First-principles data

Q: What does HSE06 give for LaYCl6 (No. 147)?
A: The computed band gap is 5.51 eV.

Q: What does PBEsol give for ZrGeSb (No. 129)?
A: The phonon-limited resistivity at 300 K is 19.5 μΩ cm.